Within r2SCAN+U, trigonal NiTiWO<sub>6</sub> [P-31c] is found to have a T<sub>CW</sub> of -25 K.

Na3Tl3VBr8 [R-3m] was studied in r2SCAN+U+rVV10, where its T<sub>CW</sub> equals -1.3 K.

Within r2SCAN+rVV10, monoclinic PdTcI<sub>6</sub> [C2/m] is found to have a T<sub>CW</sub> of -117 K.

orthorhombic Gd<sub>2</sub>(CN<sub>2</sub>)NCl [Cmmm] was studied in r2SCAN, where its T<sub>CW</sub> equals -22 K.

BaCoP [Cmce] was studied in r2SCAN, where its T<sub>CW</sub> equals -269 K.

rhombohedral CrMnFeAl [R3m] was studied in r2SCAN, where its T<sub>CW</sub> equals -1900 K.

Within r2SCAN, Ti2Ta2Zn [Fmmm] is found to have a T<sub>CW</sub> of 228 K.

Within r2SCAN, Pd3CrSe4 [P-43m] (remark: With all its spins parallel, the crystal lies 0.45 meV per spin above this order in r2SCAN, which is far less than in the model. So its spins don't follow the model, and none of these values can be relied on) is found to have a T<sub>CW</sub> of -85 K.

monoclinic Zr<sub>2</sub>Fe [C2/m] was studied in r2SCAN, where its T<sub>CW</sub> equals 369 K.

Within r2SCAN+U, trigonal BaMnTeO<sub>6</sub> [P312] is found to have a T<sub>CW</sub> of -5.8 K.

Within r2SCAN, rhombohedral GdCuO<sub>2</sub> [R-3m] is found to have a T<sub>CW</sub> of -24 K.